Calculated properties

r²SCAN predicts that In2AgNaSe3Te (P1, No. 1) has a unit cell volume of 245.8 Å³ and a number of formula units Z of 1.
SevenNet-l3i5+D3(BJ) (machine-learned potential) predicts that Sc4Te5Se (C2, No. 5) has a cell volume V (20 atoms) of 563.5 Å³.
r²SCAN gives CuY2RbS4 (Cmcm, No. 63) a unit cell volume (32 atoms) of 749.1 Å³.
vdW-DF-cx gives BaYLiAg (I4/mmm) a conventional cell volume (16 atoms) of 447.4 Å³.